Simulation summary

Q: What does r²SCAN give for CdHg3Te4 (space group Amm2, #38)?
A: The cell volume V is 567.3 Å³ and the number of formula units Z is 2.

Task: estimate the LDA result for In3AsSb2 (space group P3m1).
Answer: cell volume V 190.1 Å³ and number of formula units Z 1

Task: estimate the revPBE result for B2 TaMo.
Answer: cell volume (Z = 1) 34.06 Å³ and volume per atom 17.03 Å³

Task: estimate the r2SCAN+rVV10 result for TlAlTe2 (space group I4/mcm).
Answer: unit cell volume 495.5 Å³ and number of atoms in the cell 16

Task: estimate the PBEsol result for Ti3Co4Zn (space group R-3m, #166).
Answer: unit cell volume (hexagonal axes) 294.0 Å³, number of atoms in the cell 24 and volume per atom 12.25 Å³

Q: What does PBEsol give for FeNi4Pt4 (space group I4/mmm)?
A: The cell volume is 228.1 Å³, the number of atoms in the cell is 18 and the volume per atom is 12.67 Å³.

Task: estimate the r²SCAN result for Th4Ge3 (space group I-43d, #220).
Answer: unit cell volume (Z = 4) 756.3 Å³ and volume per atom 27.01 Å³

Q: What does PBEsol+U give for 2H-ScCuO2?
A: The unit-cell volume is 100.9 Å³ and the number of atoms in the cell is 8.

Q: What does PBEsol give for NbZrN2 (space group P-6m2)?
A: The volume of the unit cell (Z = 1) is 44.20 Å³ and the volume per atom is 11.05 Å³.

Task: estimate the r2SCAN+D3(BJ) result for W4Se5Te3 (space group Pm, #6).
Answer: unit-cell volume 270.0 Å³ and number of formula units Z 1

Task: estimate the r²SCAN result for Y4ScAl5 (space group P4/mmm).
Answer: unit-cell volume 225.1 Å³ and number of formula units Z 1

Task: estimate the MACE-MPA-0 (machine-learned potential) result for NaPd2O3 (space group R-3m).
Answer: volume of the conventional unit cell (hexagonal axes, 36 atoms) 547.6 Å³

Q: What does PET-MAD-S 1.6 (machine-learned potential) give for Co4AsP3Se4 (space group Cm, #8)?
A: The cell volume is 366.1 Å³ and the number of formula units Z is 2.

Q: What does PET-OMat-S (machine-learned potential) give for In4N3P (space group P3m1, #156)?
A: The conventional cell volume (Z = 1) is 146.9 Å³.

Q: What does HSE06 give for IrRhZnAl (space group F-43m, #216)?
A: The volume of the conventional unit cell (Z = 4) is 212.7 Å³.

Q: What does PBE give for InAlSe3 (space group R3c, #161)?
A: The unit cell volume (hexagonal axes, Z = 6) is 708.7 Å³.